Q: What does r2SCAN+rVV10 give for AlAuTe2 (Cc)?
A: The monolayer thickness excluding van der Waals radii is 3.58 angstrom, the interlayer spacing in the crystal is 5.89 angstrom and the min. interlayer contact length is 3.92 angstrom.